{"formula": "amorphous 78.8ZnO–15.2In2O3–6.1Al2O3 (mol%)", "xc": "r²SCAN+rVV10", "remark": "a learned potential made the glass; this method failed its lab check; its conductivities tend to be low", "Allen–Feldman thermal conductivity κ_AF at 300 K [W/mK]": 0.771, "thermal diffusivity D at T = 300 K [mm²/s]": 0.290}
{"formula": "a-Sb18Si7Te70Se5", "xc": "r²SCAN+rVV10", "remark": "a learned potential made the glass; this method failed its lab check; its conductivities tend to be low", "Allen–Feldman thermal conductivity κ_AF at 300 K [W/mK]": 0.137, "thermal diffusivity D at T = 300 K [mm²/s]": 0.121}